Calculated properties

Formula & Space group & Theory & Result \\
\hline
monoclinic In(TeO₃)Cl & P2₁/c & r2SCAN+rVV10 & in-plane effective electron mass m*e,∥ 1.3 m_0; electron effective mass mn* (density of states) 2.1 m_0; CB effective density of states at 300 K 7.5e+19 per cm³; energy distance from the lowest conduction band to the next 0.00 eV; hole effective mass mp* 4.6 m_0; effective hole mass in the layer plane 3.4 m_0 \\
Cs3TlO2 & Pmmn & r2SCAN+rVV10 & in-plane effective electron mass m*e,∥ 0.68 m_0; electron effective mass mn* (density of states) 3.0 m_0; CB effective density of states at 300 K 1.3e+20 per cm³; energy distance from the lowest conduction band to the next 0.00 eV; hole effective mass mp* 3.0 m_0; effective hole mass in the layer plane 2.8 m_0 \\
monoclinic C₆H₁₈N₂O₁₀Te₂V₂ & P2₁/c & r2SCAN+U+rVV10 & in-plane effective electron mass m*e,∥ 32 m_0; electron effective mass mn* (density of states) 20 m_0; CB effective density of states at 300 K 2.2e+21 per cm³; energy distance from the lowest conduction band to the next 0.00 eV; hole effective mass mp* 5.4 m_0; effective hole mass in the layer plane 3.7 m_0 \\
triclinic SrBi₅O₉ & P1 & r2SCAN+rVV10 & in-plane effective electron mass m*e,∥ 8.4 m_0; electron effective mass mn* (density of states) 13 m_0; CB effective density of states at 300 K 1.2e+21 per cm³; CB1–CB2 separation within the CBM spin channel 1.42 eV; hole effective mass mp* 6.4 m_0; effective hole mass in the layer plane 4.8 m_0 \\
triclinic PbMnGe₂Cl₈ & P-1 & r2SCAN+U+rVV10 & in-plane effective electron mass m*e,∥ 1.8 m_0; electron effective mass mn* (density of states) 4.4 m_0; CB effective density of states at 300 K 2.3e+20 per cm³; CB1–CB2 separation within the CBM spin channel 0.02 eV; hole effective mass mp* 4.8 m_0; effective hole mass in the layer plane 11 m_0 \\
monoclinic SrGa₂Cl₈ & P2/c & r2SCAN+rVV10 & in-plane effective electron mass m*e,∥ 0.48 m_0; electron effective mass mn* (density of states) 0.62 m_0; CB effective density of states at 300 K 1.2e+19 per cm³; energy distance from the lowest conduction band to the next 0.49 eV; hole effective mass mp* 5.1 m_0; effective hole mass in the layer plane 4.1 m_0 \\
monoclinic Hf₂TeS₆ & C2/m & r2SCAN+rVV10 & in-plane effective electron mass m*e,∥ 0.48 m_0; electron effective mass mn* (density of states) 1.6 m_0; CB effective density of states at 300 K 5e+19 per cm³; energy distance from the lowest conduction band to the next 0.46 eV; hole effective mass mp* 1.2 m_0; effective hole mass in the layer plane 1.0 m_0 \\
monoclinic CrPSe₃S & C2/m & r2SCAN+rVV10 & in-plane effective electron mass m*e,∥ 0.45 m_0; electron effective mass mn* (density of states) 0.76 m_0; CB effective density of states at 300 K 1.7e+19 per cm³; CB1–CB2 separation within the CBM spin channel 0.06 eV; hole effective mass mp* 1.1 m_0; effective hole mass in the layer plane 0.72 m_0 \\
monoclinic MnSn₂O₂Br₂ & C2/m & r2SCAN+U+rVV10 & in-plane effective electron mass m*e,∥ 0.31 m_0; electron effective mass mn* (density of states) 0.78 m_0; CB effective density of states at 300 K 1.7e+19 per cm³; CB1–CB2 separation within the CBM spin channel 0.26 eV; hole effective mass mp* 1.5 m_0; effective hole mass in the layer plane 1.4 m_0 \\
Zn2(TeO3)Br2 & Pccn & r2SCAN+rVV10 & in-plane effective electron mass m*e,∥ 6.4 m_0; electron effective mass mn* (density of states) 8.2 m_0; CB effective density of states at 300 K 5.9e+20 per cm³; energy distance from the lowest conduction band to the next 0.00 eV; hole effective mass mp* 7.3 m_0; effective hole mass in the layer plane 12 m_0 \\
monoclinic CsCrH₂F₆ & C2/c & r2SCAN+U+rVV10 & in-plane effective electron mass m*e,∥ 16 m_0; electron effective mass mn* (density of states) 11 m_0; CB effective density of states at 300 K 9.6e+20 per cm³; CB1–CB2 separation within the CBM spin channel 0.00 eV; energy separation to the opposite-spin conduction band minimum 1.14 eV; hole effective mass mp* 14 m_0 \\
monoclinic CuPtCl₆ & C2/m & r2SCAN+rVV10 & in-plane effective electron mass m*e,∥ 17 m_0; electron effective mass mn* (density of states) 14 m_0; CB effective density of states at 300 K 1.4e+21 per cm³; CB1–CB2 separation within the CBM spin channel 0.66 eV; hole effective mass mp* 1.5 m_0; effective hole mass in the layer plane 1.0 m_0 \\
MnNBr3 & C2/m & r2SCAN+U+rVV10 & in-plane effective electron mass m*e,∥ 3.5 m_0; electron effective mass mn* (density of states) 16 m_0; CB effective density of states at 300 K 1.6e+21 per cm³; CB1–CB2 separation within the CBM spin channel 2.59 eV; hole effective mass mp* 4.5 m_0; effective hole mass in the layer plane 3.0 m_0 \\
monoclinic NaUBr₄ & C2/m & r2SCAN+rVV10 & in-plane effective electron mass m*e,∥ 1.3 m_0; electron effective mass mn* (density of states) 1.1 m_0; CB effective density of states at 300 K 3e+19 per cm³; CB1–CB2 separation within the CBM spin channel 0.58 eV; energy separation to the opposite-spin conduction band minimum 0.66 eV; hole effective mass mp* 7.9 m_0 \\
artroeite (PbAl(OH)₂F₃) & - & r2SCAN+rVV10 & in-plane effective electron mass m*e,∥ 1.1 m_0; electron effective mass mn* (density of states) 1.0 m_0; CB effective density of states at 300 K 2.5e+19 per cm³; energy distance from the lowest conduction band to the next 0.71 eV; hole effective mass mp* 3.3 m_0; effective hole mass in the layer plane 8.2 m_0 \\
monoclinic MnN₂O₂ & P2₁/m & r2SCAN+rVV10 & in-plane effective electron mass m*e,∥ 7.0 m_0; electron effective mass mn* (density of states) 12 m_0; CB effective density of states at 300 K 1.1e+21 per cm³; CB1–CB2 separation within the CBM spin channel 0.00 eV; hole effective mass mp* 9.4 m_0; effective hole mass in the layer plane 6.2 m_0 \\